ScIn2SiSe2 (C2/c) (at 1 GPa) was studied in SOGGA11, where its cell volume per atom equals 23.0 A^3/atom.

α-O$_{2}$Pb was studied in DFT (r2SCAN), where its bulk modulus equals 125 GPa. Measurements on O2Pb (Pbcn) find a bulk modulus of 141 GPa (II).

Within DFT (r2SCAN), AlGa$_{3}$Zn$_{3}$ (P6$_{3}$/m) is found to have a Zn 3d electron count per atom (filled states) of 10, a barycentre of the filled part of the Zn 3d band referenced to the Fermi energy of -7.91 eV, a Ga 4s electron count per atom (filled states) of 1.3, a barycentre of the filled part of the Ga 4s band referenced to the Fermi energy of -5.71 eV, a Ga 4p electron count per atom (filled states) of 2.3 and a barycentre of the filled part of the Ga 4p band referenced to the Fermi energy of -4.47 eV.

Within M06-SX, black orthorhombic CsI$_{3}$Pb (+1.5% equibiaxial strain in (001)) is found to have a calculated direct band gap of 3.511 eV.

BeCaGe (P4/nmm) was studied in DFT (r2SCAN), where its cell volume per atom equals 18.6 A^3/atom.

Ca$_{3}$F$_{2}$Nb$_{4}$O$_{12}$ (R-3m) was studied in a calculation of effective masses (r2SCAN on HSE06's structure, without spin-orbit coupling), where its energy separation between the CBM and the opposite-spin conduction band edge equals 0.00 eV, its interband spacing to the next-higher band at the electron band edge equals 0.00 eV, its minimum splitting between the top two valence bands near the VBM equals 0.02 eV, its minimum eigenvalue of the hole effective-mass tensor equals 1.57 m_0, its abs(E$_{v}$↑ − E$_{v}$↓) equals 0.00 eV and its energy separation between the highest and second-highest valence bands at the VBM k-point equals 0.41 eV.

Within DFT (r2SCAN), MgRh$_{4}$Sb$_{2}$Y (R-3m) is found to have a perceptual lightness L* of 76, a CIE 1976 a* coordinate of 0.00, a b* value of 5 and a chroma (C*$_{ab}$) of 5.

Within r2SCAN+rVV10, C$_{14}$H$_{11}$BrO$_{2}$S (P2$_{1}$) is found to have a hole mass along the a-axis of 2.5 m_0.

Within hybrid DFT (HSE06), the random-alloy phase of SnS$_{1-x}$Te$_{x}$ (x = 0.25) (Pnma) is found to have a calculated VBM–CBM gap of 1.20 eV.

Within r2SCAN with HSE06 band edges, a Cl atom occupying an O lattice site in O$_{12}$P$_{3}$RbSn$_{2}$ (R-3) (Wyckoff position 18f (0.09, 0.86, 0.7), at the chemical potential limit most favorable to the defect) is found to have a charge-state +1 formation energy (E$_{F}$ at the VB maximum) of -1.43 eV, a charge-state 0 formation energy (E$_{F}$ at the VB maximum) of 3.29 eV and a charge-state -1 formation energy (E$_{F}$ at the VB maximum) of 7.68 eV.

the (100) CoRh$_{8}$ surface (I4/mmm) (thickness t = 8.0 Å) was studied in hybrid DFT (HSE06) (remark: not the ground state), where its DOS within ~0.2 eV of E$_{F}$ equals 0.594 states/eV per atom, its spin polarization around the Fermi energy equals -49.11 % and its largest single-site spin moment (m$_{max}$) equals 2.370 μB.

Within DFT (r2SCAN), Be$_{3}$Cu$_{2}$Pd (P-3m1) is found to have a bulk modulus of 163 GPa.

Ir$_{2}$La$_{2}$Mn (Immm) was studied in DFT (r2SCAN), where its elastic stiffness constant C$_{44}$ equals 14.8 GPa, its elastic stiffness constant C$_{55}$ equals 14.2 GPa and its elastic stiffness constant C$_{66}$ equals 20.5 GPa.

Nb$_{7}$O$_{40}$RhTa$_{7}$Tc (Cm) was studied in r2SCANh, where its calculated energy gap including spin-orbit interaction equals 2.07 eV, its calculated density equals 4.63 g/cm3 and its E$_{compound}$ − E$_{competing}$ phases equals 90 meV/atom.

Cl$_{6}$IrRb (R-3m) was studied in r2SCAN+rVV10, where its density-of-states mass of conduction electrons equals 12 m_0, its effective density of states at the conduction band edge at 300 K equals 1.1e+21 cm⁻³, its spacing of the two lowest conduction bands in the spin channel of the CBM equals 0.00 eV, its m$_{h}$* equals 34 m_0, its hole density-of-states effective mass equals 22 m_0 and its N$_{V}$ (300 K) equals 2.5e+21 cm⁻³.

Within r2SCAN+U, BiCa$_{2}$MnO$_{6}$ (Cmc2$_{1}$) (T/K = 300) is found to have a κ$_{lat}$ (a axis) of 1.9 W/mK, a lattice thermal conductivity κ$_{l}$ in the b direction of 1.0 W/mK and a lattice thermal conductivity along the c axis of 2.9 W/mK.

BaEu$_{2}$O$_{5}$Pd (P4/mbm) was studied in DFT (r2SCAN), where its calculated E$_{g}$ (direct) equals 0.06 eV.

Cu$_{3}$Na$_{2}$O$_{6}$ (C2/m) was studied in DFT (r2SCAN), where its calculated density equals 4.28 g/cm3, its cohesive energy per atom equals 3.69 eV/atom and its DOS at E$_{F}$ equals 0.229 per eV per atom.

Fe7Sb10O18Cl8 (P-1) was studied in r2SCAN+U+rVV10, where its Fe 3d electron count per atom (filled states) equals 6.2, its centre of gravity of the occupied Fe 3d states with respect to the top of the valence band equals -3.42 eV, its Sb 5s electron count per atom (filled states) equals 1.6, its centre of gravity of the occupied Sb 5s states with respect to the top of the valence band equals -6.99 eV, its Sb 5p electron count per atom (filled states) equals 1.5 and its centre of gravity of the occupied Sb 5p states with respect to the top of the valence band equals -4.43 eV.

F$_{3}$La (P6$_{3}$/mmc) was studied in GW (G₀W₀@r2SCAN), where its calculated E$_{g}$ (direct) equals 11.61 eV, its renormalisation factor Z at the valence-band maximum equals 0.79, its quasiparticle renormalization factor Z at the CBM equals 0.85, its calculated energy gap including spin-orbit interaction equals 11.22 eV and its calculated E$_{g}$^dir (with SOC) equals 11.50 eV. Experiment gives F3La (P-3c1) a band gap of 9.7 eV.

Within r2SCAN with spin–orbit coupling, AlSiTe (R-3m) (remark: The undoped crystal's own electrons and holes change the coefficient by 10 μV/K or more up to 10¹⁸ per cm³ at 900 K, and the second set's often at heavier doping and lower temperature too. Those values hang on the gap, and on giving electrons and holes the same relaxation time. r2SCAN usually makes a gap too narrow. HSE06 gives these bands a gap of 1.44 eV) is found to have a ratio of a-axis electrical conductivity to relaxation time at 600 K without doping of 0.00011 ×10¹⁸ per Ω m s, a ratio of a-axis electrical conductivity to relaxation time at 900 K without doping of 0.0081 ×10¹⁸ per Ω m s, a c-axis electrical conductivity per relaxation time σ/τ of the undoped material at 600 K of 0.00026 ×10¹⁸ per Ω m s and a c-axis electrical conductivity per relaxation time σ/τ of the undoped material at 900 K of 0.017 ×10¹⁸ per Ω m s.

K3NaCr2O8 (C2/c) was studied in DFT (r2SCAN), where its average K Bader charge equals 0.88 e, its average Na Bader charge equals 0.89 e, its average Cr Bader charge equals 2.17 e and its average O Bader charge equals -0.98 e.

CuGd$_{3}$In$_{2}$Mg$_{3}$ (P-62m) was studied in DFT (r2SCAN), where its average Gd Bader charge equals 1.31 e, its average Mg Bader charge equals 1.26 e, its average Cu Bader charge equals -2.92 e and its average In Bader charge equals -2.39 e.

NaLiAg2I4 (I-4) was studied in r2SCAN+rVV10, where its Ag 4d electron count per atom (filled states) equals 10, its centre of gravity of the occupied Ag 4d states with respect to the top of the valence band equals -2.52 eV, its I 5p electron count per atom (filled states) equals 5.6 and its centre of gravity of the occupied I 5p states with respect to the top of the valence band equals -1.82 eV.

MnMoTi$_{2}$ (Fm-3m) was studied in DFT-PBEsol, where its modulus of elasticity in shear equals 34 GPa and its Young's modulus equals 95 GPa.

Within r2SCAN+rVV10, a-Ge$_{26}$Si$_{7}$Te$_{67}$ (remark: a learned potential made the glass) is found to have a mass density (ρ) of 5.15 g/cm3.

NiPd$_{3}$ (Pnnm) was studied in DFT (r2SCAN), where its modulus of elasticity in shear equals 63.4 GPa, its Young's modulus equals 170 GPa, its Poisson coefficient equals 0.34, its calculated density equals 11.1 g/cm3, its bulk modulus equals 179 GPa and its universal elastic anisotropy (A$_{U}$) equals 0.24.

Within DFT (r2SCAN), AlHf$_{3}$Mn$_{8}$ (Cm) is found to have a distance between nearest manganese atoms of 2.43 Å, a nearest-neighbour bond length d(Mn–Al) of 2.83 Å and a nearest-neighbour bond length d(Hf–Mn) of 2.86 Å.

C$_{12}$H$_{12}$BrP (C2/m) was studied in r2SCAN+rVV10, where its elastic stiffness constant C$_{46}$ equals 1.4 GPa.

Within DFT (r2SCAN), As$_{2}$FeNiSr (I-4m2) is found to have a DOS at the Fermi level of 0.47 per eV per atom.

Within r2SCAN+rVV10, Cmcm CaTi2O4(001) on F-43m CdTe(100) is found to have a minimum distance across the interface d$_{min}$ of 3.06 Å and an interface dipole Δ of -1.09 eV.

Hole-type charge carriers in Na$_{4}$O$_{12}$Ti$_{5}$ (C2/m) was studied in r2SCAN with spin–orbit coupling, where its Seebeck coefficient α for a doping density of 1e+18/cm³ at 600 K equals 785 uV/K, its Seebeck coefficient α for a doping density of 1e+19/cm³ at 600 K equals 587 uV/K, its Seebeck coefficient α for a doping density of 1e+20/cm³ at 600 K equals 389 uV/K and its Seebeck coefficient α for a doping density of 1e+21/cm³ at 600 K equals 195 uV/K.